When a (001)-oriented Ti$_3$W$_6$Co surface (space group P4/mmm, #123) is calculated with r²SCAN, the surface energy is 2.58 J/m^2.